orthorhombic ordered TiP0.25Sb0.75 (Cmmm)
functional: PET-OMat-S (machine-learned potential)
heat of formation: -0.55 eV atom⁻¹

orthorhombic CaNiAsO5H (P212121), temp. 300 K
functional: r2SCAN+U
a-axis lattice thermal conductivity of a single 100 nm grain: 2.9 W/mK
b-axis lattice thermal conductivity of a single 100 nm grain: 2.5 W/mK
κL along c in a single 100 nm grain: 3.0 W/mK

orthorhombic AlCuPt2 (Pmmm)
functional: DFT (PBEsol)
electronic density of states near the Fermi level (within about 0.2 eV): 0.241 states/eV per atom
avg. Fermi velocity vF: 8.393 10⁵ m/s
polycrystalline shear modulus in the Voigt-Reuss-Hill approximation: 83.91 GPa
VRH Young's modulus: 223.4 GPa
Drude ħω_p (rms average over x, y and z): 6.276 eV
ρ × λ (directional average): 11.91 10⁻¹⁶ Ω m²

monoclinic V3Mn3Ag2O12 (C2/c)
functional: r2SCAN+U
bulk modulus: 105 GPa

HfCrGe (Pnma)
functional: r2SCAN + spin-orbit coupling
local orbital moment on Cr for spin quantisation along the c axis: -0.030 μB
chromium orbital moment m_orb for S ∥ a: -0.031 μB

MoO3 (P63/m)
functional: r2SCAN meta-GGA
electron polaron coupling constant α: 7.89
Fröhlich α (holes): 8.69
averaged LO-phonon energy ELO: 60 meV

rhombohedral Sr6ScAlB6O18 (R-3)
functional: r2SCAN meta-GGA
heat of formation: -3.14 eV atom⁻¹

Al2TiO5(010) (Cmcm)/AlAs(110) (F-43m) stack
functional: r2SCAN+rVV10
work of separation per unit area: 0.601 J/m²
shortest interfacial contact distance: 1.81 Å
interface dipole: 0.185 eV